1. PbGe₂Te₃ (space group Immm, no. 71): r2SCAN cell volume V (Z = 2) 353.0 Å³, volume per atom 29.42 Å³
2. AgHg2Ga (space group R3m): SOGGA cell volume V (hexagonal axes, Z = 3) 231.7 Å³
3. moncheite (PtTe₂): rev-vdW-DF2 cell volume V 75.23 Å³, number of atoms in the cell 3
4. GaB₅N₄Sb₂ (space group Amm2, no. 38): PBE+D3(BJ) cell volume V 303.3 Å³, number of atoms in the cell 24, volume per atom 12.64 Å³